Simulation summary

| crystal | symmetry | theory | result |
|---|---|---|---|
| AgB | #164 | DFT (r2SCAN) | volume 13 Å³/atom |
| MgHgSi2P4 | #82 | r2SCAN with HSE06 band edges | p type limit above valence band 0.51 eV; n type limit below conduction band 0.21 eV |